First-principles data

compound; space group; functional; result
Au2Al3; P-3m1, #164; EAM (force field); "volume of the conventional unit cell (Z = 1) 96.26 Å³; volume per atom 19.25 Å³"
ReIr; Pmma, #51; r2SCAN; volume of the conventional unit cell (Z = 2) 57.12 Å³
GaAl2P3; Cmcm, #63; PET-OMat-S (machine-learned potential); "volume of the conventional unit cell 482.1 Å³; number of atoms in the cell 24"
PbFe2O4; P1; r²SCAN+U; "volume of the conventional unit cell 117.6 Å³; number of atoms in the cell 7"
Mn(C3H6O)2(SCN)2; P-1, #2; r²SCAN+rVV10; "volume of the conventional unit cell 304.6 Å³; number of formula units Z 1; volume per atom 11.28 Å³"
Sc2Te2Se; Fdd2, #43; r²SCAN+rVV10; "volume of the conventional unit cell 2225 Å³; number of atoms in the cell 80"
HfTiO4 (hafnium titanate); I41/amd, #141; r²SCAN+U; "volume of the conventional unit cell 291.8 Å³; number of atoms in the cell 24; volume per atom 12.16 Å³"
HgSnSbBi; R3m, #160; r2SCAN; volume of the conventional unit cell (hexagonal axes, Z = 3) 445.4 Å³
YCoGa9; P63/mmc, #194; PBE; "volume of the conventional unit cell (Z = 2) 392.7 Å³; volume per atom 17.85 Å³"
MgTiN2; R-3m, #166; r2SCAN; "volume of the conventional unit cell (hexagonal axes) 117.2 Å³; number of atoms in the cell 12"
SrPdNiZn5; Imm2; PBEsol; "volume of the conventional unit cell (Z = 2) 276.4 Å³; volume per atom 17.28 Å³"
ZrPt2NiGe4; Pm, #6; PET-OMat-S (machine-learned potential); volume of the conventional unit cell (8 atoms) 136.7 Å³
MoAu3; R-3m, #166; HSE06; "volume of the conventional unit cell (hexagonal axes) 202.0 Å³; number of atoms in the cell 12"
Cs2HgCd4SnSe8; C2/c, #15; r²SCAN+rVV10; volume of the conventional unit cell (Z = 8) 4104 Å³
SrCaF2Br2; P-1, #2; SevenNet-0 (machine-learned potential); "volume of the conventional unit cell 324.2 Å³; number of atoms in the cell 12"
La6PtAu5; Immm, #71; r2SCAN; volume of the conventional unit cell (Z = 2) 633.1 Å³